First-principles data

According to DFT-r2SCAN, Au₅Sn on a c-BN(001) substrate has an interface energy of 4.48 J m-2.